DFT results

orthorhombic LaZn2GaGe (lanthanum zinc gallium germanide) in Imm2 was studied in r2SCAN, where its interband ε2 (3 eV) equals 18 and its interband ε2 (5 eV) equals 7.6.